Simulation summary

crystal  symmetry  case  functional  theoretical E_gap [eV]
YVB4  P6/mmm, #191  -  DFT (LDA)  0.00
potassium cyanide  Cc, #9  0.5 GPa  hybrid DFT (HSE06)  6.97